With r²SCAN+rVV10, we obtain for Pm-3m YPd3(111) on P212121 ZnO2H2(010) a shortest distance across of 2.25 Å and an interface dipole of 0.25 eV.
Calculations on tetragonal HfTiAuCu(110) surface (P4mm) (4.6 Å film) with r2SCAN meta-GGA yield a surface energy of 1.75 J/m2.